crystal  space group  theory  calculated direct bandgap Eg,dir (G0W0 with SOC) [eV]  smallest vertical gap minus band gap by single-shot GW including spin-orbit effects [eV]
orthorhombic Bi2TeO6  Cmce, #64  G0W0@r2SCAN (with r2SCAN's spin-orbit coupling added)  3.26  0.02